1. Ga3Al2SiSb4 [C2]: DFT-r2SCAN orientationally averaged coefficient of linear thermal expansion αL at 300 K from fully quasiharmonic r²SCAN calculations 6.1 10⁻⁶/K, absolute ratio of negative- to positive-Grüneisen mode contributions to thermal expansion at 300 K, calculated with r²SCAN 21 %
2. ReAlSi [I4mm]: DFT-r2SCAN orientationally averaged coefficient of linear thermal expansion αL at 300 K from fully quasiharmonic r²SCAN calculations 6.6 10⁻⁶/K, absolute ratio of negative- to positive-Grüneisen mode contributions to thermal expansion at 300 K, calculated with r²SCAN 0.0 %